Formula & Space group & Functional & Result \\
\hline
Nb$_2$CO & P3m1, trigonal & DFT (PBE) & unit cell volume (4 atoms) 55.20 Å³; volume per atom 13.80 Å³ \\
TaMo$_2$ & I4/mmm, tetragonal & DFT (PBEsol) & unit cell volume (6 atoms) 95.96 Å³ \\
Sb2Se3 & C2/m & PET-OMAD-S+D3(BJ) (machine-learned potential) & unit cell volume 485.1 Å³; number of formula units Z 4 \\
BiOS & I4/mmm, tetragonal & DFT (r2SCAN) & unit cell volume 226.8 Å³; number of atoms in the cell 12 \\
ordered Ge$_{0.5}$Si$_{0.5}$O$_2$ & Pmn2$_1$, orthorhombic & DFT (PBEsol) & unit cell volume (12 atoms) 103.7 Å³ \\
Cs$_2$Ir$_2$Cu$_4$P$_5$ & I4/mmm, tetragonal & DFT (PBEsol) & unit cell volume (Z = 2) 509.3 Å³ \\
Zr$_4$Cu$_3$ & I4/mmm, tetragonal & DFT (r2SCAN) & unit cell volume (14 atoms) 254.7 Å³ \\
PdTe$_2$ & Pa-3, cubic & rev-vdW-DF2 & unit cell volume 294.4 Å³; number of atoms in the cell 12 \\
Ga$_3$Al$_2$P$_2$Sb$_3$ & R3m, rhombohedral & B3LYP & unit cell volume (hexagonal axes) 790.1 Å³; number of formula units Z 3; volume per atom 26.34 Å³ \\
Hf14ZrMoO32 & P1 & DFT (r2SCAN) & unit cell volume 552.0 Å³; number of formula units Z 1 \\
Cu$_2$HgSnS$_4$ & Aem2, orthorhombic & DFT (PBEsol) & unit cell volume 673.9 Å³; number of atoms in the cell 32; volume per atom 21.06 Å³ \\
Ba$_4$Pd$_{11}$Cd$_2$ & C2/m, monoclinic & DFT (r2SCAN) & unit cell volume (34 atoms) 742.2 Å³; volume per atom 21.83 Å³ \\
ThHO & F-43m, cubic & DFT (r2SCAN) & unit cell volume 172.6 Å³; number of formula units Z 4 \\
SrCoPd & P-3m1, trigonal & DFT (r2SCAN) & unit cell volume 151.3 Å³; number of atoms in the cell 6 \\
AgY$_2$AsTe$_2$ & I-4m2, tetragonal & mBEEF & unit cell volume 431.7 Å³; number of atoms in the cell 12 \\
Co$_5$Ga$_4$ & I4/mmm, tetragonal & DFT (r2SCAN) & unit cell volume (18 atoms) 210.1 Å³ \\